BI3 (space group P63/m)
functional: vdW-DF-C09
cell volume: 289.9 Å³
number of atoms in the cell: 8
volume per atom: 36.24 Å³

URe2 (space group P63/mmc)
functional: r²SCAN
cell volume (12 atoms): 214.6 Å³

Pd2In (space group Pnma)
functional: r²SCAN
cell volume: 198.2 Å³
number of formula units Z: 4
volume per atom: 16.52 Å³

PrAlSi (space group I41md)
functional: r²SCAN
cell volume (12 atoms): 265.4 Å³

orthorhombic SiS2 (space group Ibam)
functional: r²SCAN+D3
cell volume: 291.2 Å³
number of atoms in the cell: 12

La6ZnSnC2 (space group P4/mmm)
functional: SevenNet-l3i5 (machine-learned potential)
cell volume: 285.4 Å³
number of formula units Z: 1

Ge6SSe3Te2 (space group P3m1)
functional: GGA-PBEsol
cell volume (12 atoms): 272.0 Å³
volume per atom: 22.66 Å³

Ba3Y2S6 (space group I4/mmm)
functional: GGA-PBEsol
cell volume (22 atoms): 649.1 Å³

PbCl2-type BaBrCl
functional: r²SCAN+rVV10
cell volume (12 atoms): 387.7 Å³

C15b ZrCu5
functional: GGA-PBEsol
cell volume: 312.9 Å³
number of formula units Z: 4
volume per atom: 13.04 Å³

ZnCdO2 (space group P-4m2)
functional: WC
cell volume (4 atoms): 55.41 Å³

Ca3SiO (space group P63/mmc)
functional: HSE
cell volume: 212.4 Å³
number of atoms in the cell: 10
volume per atom: 21.24 Å³